Calculated properties

[PBEsol] marcasite-type ruthenium diphosphide (space group Pnnm) (remark: without LO-TO splitting): top zone-centre optical mode = 510 cm^-1
[SevenNet-0 (machine-learned potential)] TiNb2CN2 (space group P-6m2) (remark: without LO-TO splitting): top zone-centre optical mode = 636 cm^-1
[PET-OMAD-S (machine-learned potential)] half-Heusler TaRuSb, fixed ZrRuSb cell (remark: without LO-TO splitting): top zone-centre optical mode = 185 cm^-1
[SevenNet-0 (machine-learned potential)] ordered ZnS0.5Se0.5 (space group P3m1), (0001) plane strained biaxially by +1.6%, remaining dimensions unchanged (remark: without LO-TO splitting): top zone-centre optical mode = 253 cm^-1
[PET-MAD-S 1.6 (machine-learned potential)] rock-salt scandium monosulfide, under biaxial strain of +2% in the (111) plane (remark: without LO-TO splitting): top zone-centre optical mode = 312 cm^-1
[r2SCAN] Ti2HfCN2 (space group I4/mmm) (remark: without LO-TO splitting): top zone-centre optical mode = 636 cm^-1
[r2SCAN] lanthanum trifluoride (space group P63/mmc) (remark: without LO-TO splitting): top zone-centre optical mode = 451 cm^-1
[PBE] ScInN2 (space group P4/mmm) (remark: without LO-TO splitting): top zone-centre optical mode = 496 cm^-1
[PBEsol] lithium neodymium titanium oxide (LiNdTi2O6) (space group Pmc21) (remark: without LO-TO splitting): top zone-centre optical mode = 801 cm^-1
[PET-OMat-S (machine-learned potential)] vanadium tantalum carbide (VTa2C3) (space group P-3m1) (remark: without LO-TO splitting): top zone-centre optical mode = 630 cm^-1
[PBEsol] Sr2AsF (space group P4/mmm), (001) plane strained biaxially by -3%, remaining dimensions unchanged (remark: without LO-TO splitting): top zone-centre optical mode = 303 cm^-1
[PBEsol] TiMoN2 (space group P-6m2) (remark: without LO-TO splitting): top zone-centre optical mode = 605 cm^-1